First-principles data

We ran r²SCAN on the (110) facet of Ga2BiP [I-42d] and found that its surface ionization potential (IP) is 4.75 eV.

When Ga3B4P7 [I-4m2] is calculated with PBEsol, the elastic constant C13 is 74.24 GPa, the elastic constant C33 is 242.9 GPa, the elastic constant C44 is 106.0 GPa, the VRH Poisson's ratio is 0.205 and the Vickers hardness (empirical model) is 13.71 GPa.

When Ta2Ir2AlSb [I-42d] is calculated with PET-MAD-S 1.6 (machine-learned potential), the volume is 19.0 A^3/atom.

We ran r2SCAN with HSE06 band edges on the point defect V_Zr in Zr5Ti7O24 [Pc] (2a site at (0.78, 0.25, 0.72)) and found that its E_ZPL (electron capture, initial charge -2) is 2.77 eV and its classical ΔE_b for nonradiative electron capture at charge -2 is 0.02 eV.